When Pb_In in PdNi4In [#216] (1 out of 4) is calculated with DFT-r2SCAN (remark: doubtful), the substitution energy E_sub is 1.19 eV. When Sb substituting for Ge in Mg3IrGa3Ge2 [P31m] (1 in 6) is calculated with vdW-DF-cx (remark: doubtful: it includes the strain energy of another functional's geometry), the substitution energy E_sub is 0.06 eV. When Zr_Ca in Ca2MnPd3As4 [#115] (1 out of 8) is calculated with DFT-r2SCAN, the substitution energy E_sub is 1.32 eV. When Pt substituting for Au in Nb2Ru2Au [P4/mbm] (1 in 6) is calculated with DFT-PBEsol, the substitution energy E_sub is -0.49 eV. When Zn substituting for Fe in FeAl3Si2 [Pbcn] (1 in 4) is calculated with DFT-PBEsol, the substitution energy E_sub is 3.27 eV. We ran SCAN+rVV10 on Ni_Rh in Ca2Rh3P [#166] (1 out of 12) (remark: doubtful: it includes the strain energy of another functional's geometry) and found that its substitution energy E_sub is 0.57 eV. When Na_Y in A-type yttrium oxide (1 out of 18) is calculated with DFT-PBEsol, the substitution energy E_sub is 8.65 eV. We ran DFT-PBEsol on Pt substituting for Ag (site 1 of 2) in Pd12Ag3Ga [P4/mmm] (1 in 6) (remark: doubtful) and found that its substitution energy E_sub is -0.07 eV.